Computed values

Formula & Symmetry & Functional & Result \\
\hline
SrAg3Si2 (strontium silver silicide) & P6/mmm, #191 & r2SCAN meta-GGA & unit-cell volume (Z = 1) 120.6 Å³ \\
Cd3S2Se & P3m1, #156 & PET-MAD-S 1.6+D3(BJ) (machine-learned potential) & conventional cell volume 156.2 Å³; number of formula units Z 1 \\
ordered Ba0.25Sr0.75Al2 & Pmm2, #25 & r2SCAN meta-GGA & cell volume 308.4 Å³; number of atoms in the cell 12 \\
Sr2AgO2Br & R-3m, #166 & SevenNet-l3i5 (machine-learned potential) & volume of the conventional unit cell (hexagonal axes, 18 atoms) 427.7 Å³; volume per atom 23.76 Å³ \\